Formula; Symmetry; Functional; Result
Mg2Pd8As; Immm; r2SCAN meta-GGA; (ρλ)_max (worst transport axis) 19.6 ×10⁻¹⁶ Ω m²
Y5PtZn4; P4/mmm; r2SCAN meta-GGA; (ρλ)_max (worst transport axis) 20.8 ×10⁻¹⁶ Ω m²
ZnPt3Ni12; P4/mmm, No. 123; r2SCAN meta-GGA; "(ρλ)_max (worst transport axis) 14.6 ×10⁻¹⁶ Ω m²; transport spin polarization P_t 49 %"
Zr2Sc3; R-3m, No. 166; r2SCAN meta-GGA; (ρλ)_max (worst transport axis) 42.1 ×10⁻¹⁶ Ω m²
GaMg7; I4/mmm, No. 139; r2SCAN meta-GGA; (ρλ)_max (worst transport axis) 13.6 ×10⁻¹⁶ Ω m²
Co2FeTi3; P4/mmm, No. 123; r2SCAN meta-GGA; "(ρλ)_max (worst transport axis) 13.1 ×10⁻¹⁶ Ω m²; transport spin polarization P_t 60 %"
ZnSrSi; P6_3/mmc, No. 194; r2SCAN meta-GGA; (ρλ)_max (worst transport axis) 74.3 ×10⁻¹⁶ Ω m²
L10 HgPt; -; r2SCAN meta-GGA; (ρλ)_max (worst transport axis) 15.0 ×10⁻¹⁶ Ω m²
PrB2C2; P4/mbm; r2SCAN meta-GGA; (ρλ)_max (worst transport axis) 16.2 ×10⁻¹⁶ Ω m²
Sn2AuLa2; C2/m, No. 12; r2SCAN meta-GGA; "(ρλ)_max (worst transport axis) 60.0 ×10⁻¹⁶ Ω m²; transport spin polarization P_t 15 %"
Zn4Cu4La3; Immm, No. 71; r2SCAN meta-GGA; (ρλ)_max (worst transport axis) 21.1 ×10⁻¹⁶ Ω m²
MnNi6Cu5; P2/m; r2SCAN meta-GGA; "(ρλ)_max (worst transport axis) 9.83 ×10⁻¹⁶ Ω m²; transport spin polarization P_t 51 %"